Calculations on cubic KZnF₃ with r²SCAN yield a highest principal lattice thermal conductivity (LTC) at room temperature from an r2SCAN phonon BTE calculation of 3.32 W/m-K.

With PET-MAD-S 1.6 (machine-learned potential), we obtain for NbCu₃ (Fm3̄m) a second-order elastic constant C44 of 77.65 GPa and a ν_VRH of 0.380.

With HSE, we obtain for NdRu₂O₅ (Pnma) (remark: 4f levels left out) a theoretical band gap Eg of 1.70 eV.

With LDA, we obtain for Sr2CaTe3 (P-3m1) a minimum optical phonon frequency ω_min at the Γ point (imaginary modes negative) of 69.30 1/cm.

With r²SCAN, we obtain for Sm₂SnS₅ (Pbam) a vibrational free energy F_vib at T = 50 K of 35 meV/atom, a vibrational free energy F_vib at T = 100 K of 32 meV/atom, a vibrational free energy F_vib at T = 200 K of 15 meV/atom, a vibrational free energy F_vib at T = 298 K of -12 meV/atom, a vibrational free energy F_vib at T = 600 K of -138 meV/atom and a vibrational free energy F_vib at T = 1000 K of -364 meV/atom.

Calculations on the Mössbauer hyperfine parameters of 121Sb in Zr₄Nb₂C₃Sb₃ (C2/c) with r²SCAN yield a mean IS (vs. InSb) of 0.54 mm/s.

With r²SCAN, we obtain for a neutral vacancy on the silicon sublattice in α-Ta₅Si₃ (I4/mcm) (Wyck. 8h, x/a = 0.37, y/b = 0.87, z/c = 0, Si-rich chemical potentials) a formation enthalpy of 2.30 eV.

Calculations on the MoTe₂/WS₂ vdW heterojunction with HSE06 with r2SCAN's spin-orbit shift yield a theoretical bandgap of the bottom layer of 2.04 eV and a theoretical bandgap of the top layer of 1.37 eV.

With r2SCAN+rVV10, we obtain for Sb₂Te₂S (Pnma) a mean atomic volume of 31.8 Å^3/atom.

With HSE, we obtain for MgHfV₂O₆ (P1) a size of the largest magnetic moment inside any vanadium atomic sphere of 1.53 μ_B.

Calculations on electron carriers in RbNaTiO₃ (C2/c) with HSE06 + SOC yield a peak relaxation-time-normalized power factor at room temperature of 7.1 ×10¹⁰ W/(m K² s), a peak relaxation-time-normalized power factor at 600 K of 16 ×10¹⁰ W/(m K² s) and a peak relaxation-time-normalized power factor at 900 K of 21 ×10¹⁰ W/(m K² s).

Calculations on RbCeMgTe3 (Cmcm) with r2SCAN+rVV10 yield a ΔE_hull of 11 meV/atom, an atomization energy per atom of 3.86 eV/atom, a crystal density of 4.70 g/cm^3 and a ΔEf with SOC of -1.433 eV/atom.

Calculations on LiHfON (P4/mmm) with r²SCAN yield an E_f of -2.36 eV/atom.

Calculations on amorphous (SnO₂)₀.₅₇₁(GeO₂)₀.₃₃(In₂O₃)₀.₀₉₉ with r2SCAN+rVV10 (remark: a learned potential made the glass) yield a minimum thermal conductivity at room temperature (Cahill-Pohl model) of 0.96 W/m-K, a Cahill–Pohl κ_min(T → ∞) of 1.1 W/m-K, a longitudinal sound speed cL of 5.12 km/s and a shear wave velocity of 2.68 km/s.

With r²SCAN, we obtain for Al₄B₆O₁₅ (R3) a second-order elastic constant C15 of 1.9 GPa.

With r2SCAN+rVV10, we obtain for C₄H₆O₂N₂ (P2₁/c) an electron mass 21° off the [101] direction of 1.2 m_0, an electron effective mass along b of 4.9 m_0 and an electron mass 5° off the [101̄] direction of 7.7 m_0.

Calculations on Lu₃GaInN₅ (Imm2) with GGA-PBEsol yield a minimum optical phonon frequency ω_min at the Γ point (imaginary modes negative) of -167.1 1/cm.

With r²SCAN, we obtain for MgZrAu₄ (C2/m) a D(EF) of 0.35 per eV per atom.

With PET-OMat-S (machine-learned potential), we obtain for Ag₃TaS₃Se (R3m) an E_f of -0.51 eV/atom.

With r²SCAN, we obtain for Ag5Br5F2 (C2/m) an E_f of -0.65 eV/atom.

With r²SCAN, we obtain for Hf₂BSe (R3̄m) a shear modulus G of 103 GPa, an E-modulus of 247 GPa, a Poisson's ratio of 0.21, a crystal density of 10.9 g/cm^3, a bulk modulus B of 141 GPa and a Ranganathan–Ostoja-Starzewski anisotropy index of 0.19.

With GW (G₀W₀@r2SCAN), we obtain for InAlO3 (R3c) (-1% biaxial strain in the (0001) plane) a theoretical band gap Eg of 4.66 eV.

With r²SCAN, we obtain for ScAuZn₂ (F4̄3m) a mean atomic volume of 16.5 Å^3/atom.

With r²SCAN, we obtain for the (011̄2) face of TmMo₆Se₈ Chevrel phase (outermost layer Se, subsurface Se and Mo) a workfunction of 5.11 eV.

Calculations on TaNb₇N₄ (P3m1) with rev-vdW-DF2 yield a DOS near EF (about ±0.4 eV) of 0.441 states/eV per atom.

With r²SCAN, we obtain for LaYAgAl (F4̄3m) an Ag 4d PDOS per atom integrated over occupied states of 9.7, a centre of gravity of the occupied Ag 4d states with respect to the Fermi energy of -5.03 eV, an Al 3p PDOS per atom integrated over occupied states of 2.4 and a centre of gravity of the occupied Al 3p states with respect to the Fermi energy of -1.42 eV.

With r²SCAN, we obtain for LaSc₄ (I4/m) a distance between nearest scandium atoms of 3.24 Å and a shortest La–Sc distance of 3.33 Å.

Calculations on Na₂PuSe₂S (C2/m) with HSE yield a theoretical minimum direct energy gap of 1.46 eV.

Calculations on Ca4SiN4 (P-1) with r²SCAN yield an electron band mass of 0.50 m_0.

Calculations on monoclinic CoGe (C2/m) (at 600 K) with r²SCAN (remark: metallic, and in good metals electrons carry most of the heat; by r2SCAN, their part is 49 W/(m K) at 300 K; the lattice part leaves out scattering by electrons, so may be too high) yield a lattice thermal conductivity along the a axis within a single 100 nm grain of 1.6 W/m-K, a b-axis κph within one 100 nm crystallite of 2.5 W/m-K and a grain-interior phonon thermal conductivity parallel to c at 100 nm grain size of 2.2 W/m-K.

Calculations on Ca₂Zn₃InAl₄ (P4̄m2) with r²SCAN yield a free-carrier plasma frequency of 5.01 eV, an rms electron group velocity at EF of 8.51 ×10⁵ m/s, a λ × ρ0 of 18.1 ×10⁻¹⁶ Ω m², a minimum plasma frequency of 3.17 eV, a maximum plasma frequency of 5.72 eV and a product of resistivity and electron mean free path along the most favourable axis of 14.4 ×10⁻¹⁶ Ω m².

Calculations on Ti₂NiP₂ (P6₃/mmc) with r²SCAN yield a L* (CIELAB colour) of 74, a CIE a* of 3, a yellowness (b*) of -2 and a CIELAB chroma C* of 4.